First-principles data

Hf2FeN (space group No. 194) by DFT-LDA => magnetic moment per formula unit 0.46 μB
Ta2Ti2MoP5 (space group No. 187) by SCAN (remark: another spin order may be lower) => net moment 1.51 μB/formula unit
Co6PtPd (space group No. 225) by AM05 => magnetic moment per formula unit 10.74 μB
KAc2OsSe6 (space group Fm-3m) by WC (remark: another spin order may be lower) => total magnetic moment 1.07 μB per formula unit
Rh6CuNiAl4 (space group No. 139) by GGA-PBEsol (remark: another spin order may be lower) => total magnetic moment 1.46 μB per formula unit
CdZnSe2 (space group No. 115) by HSE06 hybrid DFT => net magnetic moment 0.00 μB per formula unit
InAl3Te4 (space group No. 186) by HSEsol => magnetic moment per formula unit 0.00 μB
RbAlAs2 (space group P42/mnm) by r2SCAN+rVV10 => total magnetic moment 0.00 μB/formula unit
RhCu (space group P-6m2) by GGA-PBE (remark: another spin order may be lower) => total magnetic moment 0.54 μB/formula unit
alpha-Cs2MoO4 (space group Pnma) by r2SCAN+U => net moment 0.00 μB/formula unit
ZrNb3Mn8 (space group No. 115) by r2SCAN meta-GGA => total spin moment 0.00 μB/formula unit
LiFeAs (space group P4/nmm) by revPBE => net magnetic moment 0.36 μB/formula unit